Computed values

Compound	Symmetry	Functional	Remark	Result
KHS	R3m	DFT (r2SCAN)	-	unit-cell volume (hexagonal axes, 9 atoms) 208.1 Å³
Al₄CoNb₂	Cm	HSE12s	-	unit-cell volume (Z = 2) 218.3 Å³; volume per atom 15.60 Å³
Lu₂NBi	P4/nmm	DFT (r2SCAN)	-	unit-cell volume 175.3 Å³; number of formula units Z 2
ZnGd₂BaO₅	Pnma	hybrid DFT (HSE06)	-	unit-cell volume (36 atoms) 514.8 Å³
RuCr₂	Fd3̄m	OFR2	-	unit-cell volume 284.7 Å³; number of atoms in the cell 24
Rh₆YH₁₂	R3̄	DFT (r2SCAN)	-	unit-cell volume (hexagonal axes) 453.7 Å³; number of atoms in the cell 57
Hf₅Sc	P6̄2m	OFR2	-	unit-cell volume (6 atoms) 131.8 Å³; volume per atom 21.96 Å³
SnInNb₂	C2/m	DFT (r2SCAN)	-	unit-cell volume 2131 Å³; number of formula units Z 26; volume per atom 20.49 Å³
Pd₅YSb	P4/mmm	hybrid DFT (HSE06)	-	unit-cell volume (Z = 1) 125.9 Å³
In2CO	P4/mmm	DFT (PBE)	-	unit-cell volume (4 atoms) 54.97 Å³
Ru₄₈W₁₅Hf	Fmm2	DFT (r2SCAN)	-	unit-cell volume (256 atoms) 3612 Å³
CuIrRuTa	Pmmm	SevenNet-l3i5 (machine-learned potential)	doubtful: it relaxed to a cell whose proportions differ from the given one's by over 8%	unit-cell volume 58.75 Å³; number of formula units Z 1
Be2SeS	P-4m2	DFT (PBE)	-	unit-cell volume 63.81 Å³; number of atoms in the cell 4; volume per atom 15.95 Å³
PbFe₃	P6₃/mmc	DFT (r2SCAN)	-	unit-cell volume 122.7 Å³; number of atoms in the cell 8
Zn₈S₇Se	P3m1	DFT (PBE)	-	unit-cell volume 328.5 Å³; number of formula units Z 1
Rb₂SBr₄	I4/mmm	hybrid DFT (HSE06)	-	unit-cell volume 547.5 Å³; number of formula units Z 2; volume per atom 39.11 Å³
InTiNi₂	Pmma	DFT (r2SCAN)	-	unit-cell volume 114.5 Å³; number of atoms in the cell 8; volume per atom 14.31 Å³
ordered In₀.₂₅Ga₀.₇₅Te	P3m1	PET-OMat-S+D3(BJ) (machine-learned potential)	-	unit-cell volume 248.2 Å³; number of atoms in the cell 8
Cs2BiVO4	C2	DFT (PBE)	-	unit-cell volume 407.2 Å³; number of atoms in the cell 16; volume per atom 25.45 Å³
GaNb4S8	F-43m	DFT (LDA)	-	unit-cell volume (Z = 4) 952.6 Å³
Au₂Zn₂O₃	R3̄m	DFT (r2SCAN)	-	unit-cell volume (hexagonal axes, Z = 3) 247.6 Å³
SnPdAu₂	I4̄m2	DFT (PBEsol)	-	unit-cell volume (Z = 2) 139.3 Å³
Nb5C6	P63/mcm	PET-OMat-S (machine-learned potential)	-	unit-cell volume (22 atoms) 268.1 Å³; volume per atom 12.19 Å³
GaB2N2P	P3m1	DFT (PBE)	-	unit-cell volume 59.56 Å³; number of formula units Z 1
sulvanite VCu₃S₄	-	DFT (PBE)	-	unit-cell volume 160.8 Å³; number of formula units Z 1
LiEu2RhN2	Pmmm	DFT (r2SCAN)	-	unit-cell volume (6 atoms) 102.1 Å³; volume per atom 17.02 Å³
La2MgAs2I2	R-3m	DFT (PBE)	-	unit-cell volume (hexagonal axes) 734.6 Å³; number of atoms in the cell 21; volume per atom 34.98 Å³
Co₂CuFeLa₄Ge₈	Cm	PET-OMAD-S (machine-learned potential)	-	unit-cell volume (Z = 2) 605.6 Å³
Cs2InSbBr6	Fm-3m	DFT (PBEsol)	-	unit-cell volume 1523 Å³; number of formula units Z 4
CaBa₂O₃	C2/c	DFT (r2SCAN)	-	unit-cell volume (48 atoms) 975.6 Å³
Mg₅Si	P6̄2m	AM05	-	unit-cell volume (6 atoms) 123.4 Å³
FeZrMgGe₂	C2/m	hybrid DFT (HSE06)	-	unit-cell volume (Z = 4) 329.5 Å³